Calculated properties

| compound | symmetry | functional | result |
|---|---|---|---|
| α-quartz GeO2 | P3121 | SevenNet-l3i5 (machine-learned potential) | conventional cell volume (Z = 3) 129.7 Å³ |
| TiPdS2 | R-3m | AM05 | conventional cell volume (hexagonal axes, 12 atoms) 207.2 Å³; volume per atom 17.27 Å³ |